DFT results

With r2SCAN+rVV10, we obtain for I4/mmm Pt2Si(101) on P21/c La2Si2O7(001) a minimum distance across the interface d_min of 2.17 Å and an interfacial dipole energy of 0.332 eV. With r²SCAN, we obtain for GdCoOsSi2 [I-4m2] a per-atom electron population of the occupied Gd(5d) states of 2.2, an E_F-referenced center of mass of the occupied Gd 5d partial DOS of -2.97 eV, a per-atom electron population of the occupied Gd(4f) states of 7.1, an E_F-referenced center of mass of the occupied Gd 4f partial DOS of -4.95 eV, a per-atom electron population of the occupied Co(3d) states of 8.0 and an E_F-referenced center of mass of the occupied Co 3d partial DOS of -1.70 eV. With PBEsol, we obtain for nickel substituting for palladium (Ni_Pd) in Pd2Cu2Sn intermetallic [No. 12] (1 out of 12) an electronic DOS in a window of about ±0.4 eV centered on the Fermi energy of 0.394 states/eV per atom. With r2SCAN+rVV10, we obtain for K2HfBr4Cl2 [C2/m] an EFG tensor eigenvalue V_zz for Cl of 4.72 ×10²¹ V/m², a chlorine electric field gradient (EFG) asymmetry parameter of 0.19, an absolute value of the nuclear quadrupole coupling constant of chlorine of 9.32 MHz and a Cl NQR frequency ν_NQR (highest line) of 4.69 MHz. Calculations on the calcium yttrium manganese oxide CaYMn2O6 [No. 31] with r2SCAN+U yield a shear elastic modulus of 78.2 GPa, an E of 206 GPa, a Poisson's ratio of 0.32, a density ρ of 5.15 g cm⁻³, a bulk modulus B of 187 GPa and a universal anisotropy index A^U of 0.40. Calculations on the lithium manganese oxide LiMn4O8 [No. 19] (for T = 600 K) with r2SCAN+U yield a phonon thermal conductivity (κ_ph) of 6.2 W/m·K, a lattice contribution to thermal conductivity in the isotopically pure limit of 6.3 W/m·K, a κ_ph with boundary scattering for 100 nm grains of 4.2 W/m·K, a phonon thermal diffusivity of 1.7 mm²/s, a C_V of 3.58 MJ/(m³ K) and a heat-capacity-weighted mean anharmonic linewidth relative to frequency (%) of 2.2. Calculations on AgAlS2 [Pna21] with HSE06 yield a calculated VBM–CBM gap of 3.3 eV. Measurements on AgAlS2 (chalcopyrite, I-42d) find a band gap of 3.13 eV. With PET-OMat-S (machine-learned potential), we obtain for Au2ZnGeTe4 [I-4] a bulk elastic modulus of 44 GPa.